DFT results

Zr2PdN in R3m, #160; PBEsol; lowest optical phonon at the zone centre (negative if imaginary) 86.57 cm⁻¹; resistivity from phonons at 300 K (in the basal plane) 34.51 μΩ cm; resistivity from phonons at 300 K (along c) 175.6 μΩ cm; electron-phonon coupling constant λ 0.433; electrons' mean free path at 300 K 3.686 nm
BaLaCuO4 in I4mm, +3% biaxial strain in the (001) plane; PBEsol; lowest optical phonon at the zone centre (negative if imaginary) 73.90 cm⁻¹
Zn3Ga3Te2SeI3 in P31m, #157, cell parameters taken from Hg3Ga3Te2SeI3; rVV10; lowest optical phonon at the zone centre (negative if imaginary) 41.03 cm⁻¹
CaMgS2 in P4/mmm, #123; PBEsol; lowest optical phonon at the zone centre (negative if imaginary) 113.0 cm⁻¹; mean electronic relative permittivity 5.548; mean lattice thermal conductivity at 300 K 5.510 W/(m K); lattice thermal conductivity across the c axis at 300 K 5.759 W/(m K); lattice thermal conductivity along the c axis at 300 K 5.011 W/(m K); mean lattice thermal conductivity at 300 K with a single isotope of each element 5.575 W/(m K)